First-principles data

Ba5Bi5Sb2 [C2/m] by r2SCAN+rVV10 -> distance to the convex hull 92 meV atom⁻¹, cohesive energy per atom 3.38 eV/atom, density of states at the Fermi level 0.28 per eV per atom, bare linear specific-heat coefficient γb 7.9 mJ/(mol K²), density ρ 6.92 g/cm^3, energy of formation including the spin-orbit interaction -0.929 eV/atom